{"compound": "CeNiBiH2", "space_group": "P63/mmc, no. 194", "method": "DFT (r2SCAN)", "N(E_F) [per eV per atom]": 0.17}
{"compound": "Fe3Ni2Cu3", "space_group": "P4/mmm, no. 123", "method": "PBEsol+DMFT at 600 K with a fixed double counting", "magnetic-ion PDOS normalized to the total DOS at the poorer DMFT gap edge (0 when the gap is absent or determined by a wide band) [%]": 0.00, "mean long-time local moment on iron in dynamical mean-field theory [μ_B]": 2.18}
{"compound": "LaYCo2Ga2", "space_group": "P-3m1, no. 164", "method": "DFT (r2SCAN)", "mean atomic volume [Å³/atom]": 20.3}
{"compound": "SiSeS", "space_group": "P21/c, no. 14", "method": "hybrid DFT (HSE06)", "computed band-gap energy [eV]": 3.58}